- Fe-Al compound Fe4Al3 [No. 139]: PBEsol current-weighted carrier mean free path ℓ (300 K) 4.9 nm, absolute spin polarisation of the current 0.0 %
- CoNi2ZnN (cobalt nickel zinc nitride) [No. 123]: PBEsol current-weighted carrier mean free path ℓ (300 K) 5.3 nm, current spin polarization (majority spin positive) 35 %
- Rh-Mn-Al compound Rh2MnAl [No. 225]: PBEsol current-weighted carrier mean free path ℓ (300 K) 8.7 nm, absolute spin polarisation of the current 0.0 %
- FeIr4 [I4/m]: PBEsol current-weighted carrier mean free path ℓ (300 K) 4.0 nm, absolute spin polarisation of the current 0.0 %
- SrFeNiAs2 (strontium iron nickel arsenide) [No. 119]: PBEsol current-weighted carrier mean free path ℓ (300 K) 3.3 nm, absolute spin polarisation of the current 0.0 %
- MnCoGe (manganese cobalt germanide) [No. 156]: PBEsol current-weighted carrier mean free path ℓ (300 K) 3.7 nm, absolute spin polarisation of the current 0.0 %
- WCo7 [P-6m2]: PBEsol current-weighted carrier mean free path ℓ (300 K) 6.9 nm, current spin polarization (majority spin positive) 15 %